We ran DFT-r2SCAN on LaAuZn2Sn in I4mm and found that its volume of the conventional unit cell is 221.0 Å³ and its number of formula units Z is 2.
We ran DFT-PBEsol on Ga3AlNAs3 in Pmm2 and found that its unit cell volume is 152.7 Å³, its number of atoms in the cell is 8 and its volume per atom is 19.09 Å³.
We ran r2SCAN+D3(BJ) on ordered Si0.5Ge0.5SSe in Imma and found that its unit cell volume is 609.4 Å³ and its number of atoms in the cell is 24.
When Zn2PBr in P-6m2 is calculated with DFT-PBEsol, the unit cell volume is 86.17 Å³ and the number of formula units Z is 1.
When Ir2RhAg in P3m1 is calculated with PET-OMat-S (machine-learned potential), the conventional cell volume is 60.43 Å³ and the number of atoms in the cell is 4.
We ran rMS-RPBEl on LiN3 in C2/m and found that its cell volume V (Z = 2) is 96.19 Å³.
We ran DFT-r2SCAN on Co5SiB2 in I4/mcm and found that its cell volume is 295.7 Å³, its number of formula units Z is 4 and its volume per atom is 9.240 Å³.
We ran RPBE on YAlO3 in R-3c and found that its unit-cell volume (hexagonal axes) is 318.0 Å³ and its number of formula units Z is 6.
When Li2BeGeO4 in Pc is calculated with r2SCAN+rVV10, the cell volume V (16 atoms) is 147.8 Å³ and the volume per atom is 9.240 Å³.
When ZnGa2Te4 in C2 is calculated with PET-OMat-S (machine-learned potential), the volume of the unit cell (14 atoms) is 444.1 Å³ and the volume per atom is 31.72 Å³.
We ran rVV10 on NbMnSe5 in P2_1/m (remark: not the ground state) and found that its unit-cell volume (14 atoms) is 315.4 Å³.
When TaMoCo10 in R-3 is calculated with DFT-PBEsol, the volume of the unit cell (hexagonal axes) is 400.8 Å³, the number of formula units Z is 3 and the volume per atom is 11.13 Å³.
When Mn3Fe2O2F8 in P-421m is calculated with r2SCAN+U, the unit cell volume is 364.5 Å³ and the number of formula units Z is 2.
We ran r2SCAN+rVV10 on GaAl2P3 in Cmc2_1 and found that its cell volume V is 487.4 Å³ and its number of formula units Z is 4.
When Bi8As16O35 in P1 is calculated with r2SCAN+rVV10, the unit cell volume is 920.4 Å³, the number of atoms in the cell is 59 and the volume per atom is 15.60 Å³.
We ran HSE06+D3(BJ) on V2TiWS8 in Pmm2 and found that its unit cell volume is 200.9 Å³ and its number of formula units Z is 1.
When Li4ClF3 in Pm-3m is calculated with LAK, the conventional cell volume (Z = 1) is 83.72 Å³.
We ran WC on SrZn2PbTe4 in P2/m and found that its volume of the conventional unit cell is 226.2 Å³ and its number of formula units Z is 1.
We ran DFT-r2SCAN on Ir in C2/m and found that its unit cell volume (32 atoms) is 495.0 Å³.
When fcc YH2 is calculated with r2SCAN0, the conventional cell volume is 139.9 Å³ and the number of atoms in the cell is 12.
When HfNi2Cu in I4/mmm is calculated with DFT-HSE06, the unit cell volume is 105.3 Å³ and the number of formula units Z is 2.
When ZrVN2 in P4/mmm is calculated with MACE-MPA-0 (machine-learned potential), the unit cell volume is 43.04 Å³ and the number of formula units Z is 1.
We ran DFT-r2SCAN on Sr2ZrSe4 in P2_1/m and found that its cell volume is 400.3 Å³ and its number of atoms in the cell is 14.
We ran PET-OMat-S+D3(BJ) (machine-learned potential) on Mg4SSe3 in Pmm2 and found that its cell volume is 199.3 Å³ and its number of formula units Z is 1.